Calculated properties

Rh<sub>2</sub>Ta<sub>9</sub>S<sub>6</sub> (space group P-62m) by r²SCAN => states at the Fermi level per eV per atom of its element (Rh 4d) 0.48, states at the Fermi level per eV per atom of its element (Ta 5d) 0.52, states at the Fermi level per eV per atom of its element (S 3p) 0.053
C10H20MnO12 (space group P-1) by r2SCAN+U+rVV10 => magnetisation 0.16 T
MnFe<sub>2</sub>O<sub>4</sub> (Mn ferrite) (space group Pm) by r2SCAN+U => formation energy -1.81 eV/atom; vs measured: MnFe2O4 (spinel, Fd-3m): formation enthalpy -292.8 kcal/mol (298 K, galvanic cell EMF)
Ba<sub>2</sub>GaMoO<sub>6</sub> (space group I4/mmm) by r2SCAN+U => rms displacement at 298 K (O, c) 0.079 Å, rms displacement at 298 K (O, perpendicular to c) 0.079 Å
C6H7N2NaO6 (space group P-1) by r2SCAN+rVV10 => bulk modulus 24 GPa
RbNaMnH<sub>6</sub> (space group F-43m), constrained to the KNaMnH<sub>6</sub> lattice by HSE06 => largest spin moment on one atom 3.227 μB
AgZnRhF6 (space group P-31c) by r²SCAN => mean Bader basin volume (Ag) 20.0 Å³, mean Bader basin volume (Zn) 8.8 Å³, mean Bader basin volume (Rh) 12.2 Å³, mean Bader basin volume (F) 14.1 Å³
MnTe<sub>5</sub> (space group Cmmm) by r2SCAN+rVV10 => net magnetic moment 0.00 μB/atom
Tb<sub>5</sub>Ru<sub>19</sub>P<sub>12</sub> (space group P-62m) by r²SCAN => volume 14.8 Å³/atom
Na<sub>3</sub>NpO<sub>4</sub> (space group Fmmm) by sX-LDA => net magnetic moment 0.25 μB/atom
fluorite-type PtSn<sub>2</sub> (space group Fm-3m) by PBEsol with spin–orbit coupling => plasma energy 5.4 eV, root mean square Fermi speed 0.85 ×10⁶ m/s, states of both spins at Fermi level 0.34 per eV per atom, electron phonon coupling lambda 0.35, transport electron phonon coupling 0.36, phonon energy below which half of the transport coupling lies 9.4 meV
hexagonal BaAg<sub>5</sub>(0001) with a L12-ordered CuAu<sub>3</sub>(111) overlayer by r2SCAN+rVV10 => work of separation 2.39 J/m², shortest distance across 2.77 Å, contact potential 0.88 eV
YPt<sub>2</sub>In<sub>5</sub> (space group Immm) by r²SCAN => mean Bader charge (Y) 1.84 e, mean Bader charge (Pt) -1.58 e, mean Bader charge (In) 0.27 e
Ag<sub>5</sub>SbS<sub>4</sub> (space group Cmc2<sub>1</sub>) by r2SCAN with spin–orbit coupling (remark: The undoped crystal's own electrons and holes change the coefficient by 10 μV/K or more up to 10¹⁸ per cm³ at 900 K, and the second set's often at heavier doping and lower temperature too. Those values hang on the gap, and on giving electrons and holes the same relaxation time. r2SCAN usually makes a gap too narrow. HSE06 gives these bands a gap of 1.54 eV) => undoped Seebeck coefficient with scattering by density of states (600 K) -809 μV/K, undoped Seebeck coefficient with scattering by density of states (900 K) -535 μV/K
epsilon-cobalt monosilicide by PBEsol => density 6.85 g/cm³, energy above competing phases -147 meV/atom, states at Fermi level 0.16 per eV per atom; vs measured: density 6.65 g/cm³ (cubic)
Hf<sub>3</sub>Al<sub>3</sub>N (space group Fd-3m) by r²SCAN => states at the Fermi level per eV per atom of its element (Hf 5d) 0.63, states at the Fermi level per eV per atom of its element (Al 3p) 0.19, states at the Fermi level per eV per atom of its element (N 2p) 0.12